Simulation summary

InSe on WSTe | r²SCAN+rVV10 with HSE06 band edges (remark: this method failed a lab check: barrier for holes) | hole barrier from the lower sheet into the upper 1.758 eV
vertical BiOI/WS₂ heterostructure of monolayers | r²SCAN+rVV10 with HSE06 band edges (remark: this method failed a lab check: barrier for holes) | hole barrier from the lower sheet into the upper 0.935 eV